With the study of a defect in HSE06 (with r2SCAN's lattice and size correction), we obtain for silver-site chromium (Cr(Ag)) in Ag2CdSiS4 in I-42m, No. 121 a donor level below the CBM (HSE06) of 0.83 eV and a HSE06 trap depth of the deepest defect level, relative to the nearest band edge of 0.83 eV.